First-principles data

- HgHO in C2/m: rev-vdW-DF2 Voigt–Reuss–Hill shear modulus 8.43 GPa, Hill-averaged Young's modulus 22.97 GPa, Poisson's ratio from the Hill-averaged bulk and shear moduli 0.362
- Al$_{2}$SiO$_{5}$ glass, phosphorus dopant on a silicon site, ⟨…⟩ over sites: hybrid DFT (HSE06) (remark: this method missed its lab check; a learned potential made the glass; HSE06 spreads holes too much in silica) ε$_{vert}$(0→+1) − E$_{VBM}$ 1.14 eV, vertical transition level (0 → +1), depth below the conduction band minimum 4.60 eV, ε$_{vert}$(-1→0) − E$_{VBM}$ 0.71 eV, vertical transition level (-1 → 0), depth below the conduction band minimum 5.03 eV
- rhombohedral Rh$_{4}$Mn$_{3}$Er$_{2}$B$_{6}$ in R-3m: DFT (r2SCAN) cell volume per atom 12.2 Å3/atom
- monoclinic SnLa$_{2}$F$_{8}$ in C2/m: DFT (r2SCAN) compression modulus 74 GPa
- monoclinic La$_{3}$Cs$_{3}$Te$_{5}$S in Cm: vdW-DF directional harmonic mean hole mass ⟨1/m$_{h}$*⟩⁻¹ 0.824 m₀
- infinite-layer CuSrO$_{2}$ in P4/mmm: PBEsol+U electronic density of states near the Fermi level (within about 0.4 eV) 0.206 states/eV per atom
- GdB6O9(OH)3 in R3c: DFT (r2SCAN) E$_{hull}$ 0.0 meV atom⁻¹, atomisation energy per atom 6.20 eV per atom, theoretical density 3.26 g/cm^3
- orthorhombic Zn$_{2}$NiSr in Cmcm: DFT (r2SCAN) Ni–Zn nearest-neighbor distance 2.46 angstrom, Sr–Ni nearest-neighbor distance 3.00 angstrom
- tetragonal ordered AgGa$_{0.5}$Al$_{0.5}$S$_{2}$ in I-4, silicon dopant on a gallium site: r²SCAN with HSE06 band edges (remark: further charges may be stable) (-/+) defect level above the top of the valence band 2.62 eV, (-/+) defect level below the bottom of the conduction band 0.09 eV
- trigonal ordered Ga$_{0.5}$Al$_{0.5}$As in P3m1, silicon dopant on an aluminum site (site 3 of 3), 1 of 9 replaced: DFT (LDA) (remark: doubtful: it includes the strain energy of another functional's geometry) energy of substitution 1.78 eV
- InNbTe3 in Pc: r²SCAN+rVV10 theoretical density 6.61 g/cm^3, formation energy with respect to competing phases 34 meV atom⁻¹, atomisation energy per atom 3.86 eV per atom
- P63/mmc Cd(0001) on Pnma LaBO3(101): r²SCAN+rVV10 shortest nearest-neighbour distance across the interface 2.46 angstrom, interfacial dipole shift 1.09 eV
- hexagonal Al$_{2}$Pt$_{3}$Sc in P6$_{3}$/mmc: DFT (r2SCAN) mean Bader charge on scandium atoms 1.74 e, mean Bader charge on platinum atoms -1.97 e, mean Bader charge on aluminum atoms 2.09 e
- rhombohedral Ac$_{3}$LaNa$_{4}$Te$_{8}$ in R-3m: r²SCAN+rVV10 avg. Bader vol. (Na) 10.5 Å^3, avg. Bader vol. (La) 23.9 Å^3, avg. Bader vol. (Ac) 27.3 Å^3, avg. Bader vol. (Te) 53.1 Å^3
- BaCu3O4 in Cmmm, (111) surface, ending in O over Cu, from the bulk band edges: DFT (r2SCAN) surface electron affinity χ 3.61 eV
- orthorhombic SnNa$_{2}$K$_{3}$P$_{3}$ in Cmce, phosphorus self-interstitial, in the growth limit that most favours this defect: r²SCAN+rVV10 with HSE06 band edges (remark: further charges may be stable) E$_{form}$ at the VBM (q = +2) 0.60 eV, E$_{form}$ at the VBM (q = +1) 0.75 eV, E$_{form}$ at the VBM (q = 0) 1.26 eV, E$_{form}$ at the VBM (q = -1) 2.77 eV